Simulation summary

DFT-r2SCAN run on Sc₃Fe₇Ga₂ [R3̄m, #166] finished: rigidity modulus = 76.3 GPa, Young's modulus = 187 GPa, Poisson's ratio σ = 0.22, mass density = 6.28 g cm⁻³, bulk modulus (K) = 113 GPa, universal elastic anisotropy index = 0.09
DFT-r2SCAN run on Rb3ReF8 [P63mc] finished: spontaneous magnetization = 0.11 T
r²SCAN+rVV10 with HSE06 band edges run on GaAlSb2 [P-4m2], Ga on Al's site, in the growth that favours it most finished: ΔE_f(q = 0) with the Fermi energy at the VBM = -0.03 eV
mTASK run on CsAuZnTe₂ [Cmme, #67] finished: electron effective mass m* = 0.34 m0
r²SCAN with HSE06 band edges run on beta-BeO, missing oxygen atom (VO) (remark: further charges may be stable) finished: luminescence band width at room temperature for capture of an electron by the defect with charge +1 = 0.97 eV
DFT-r2SCAN run on ZrTa3N6 [P21/m] finished: rigidity modulus = 175 GPa, Young's modulus = 444 GPa
r²SCAN+rVV10 run on CuInS₂(110) [I4̄2d]/HfSe₃(001) [P2₁/m] interface finished: ideal work of separation = 0.39 J/m2, shortest film–substrate distance = 2.86 angstrom, interface dipole Δ = -0.11 eV
r²SCAN+rVV10 run on BaPtCl₄ [I4̄m2, #119] finished: nearest-neighbour Pt–Cl distance = 2.31 angstrom, nearest-neighbour Ba–Cl distance = 3.13 angstrom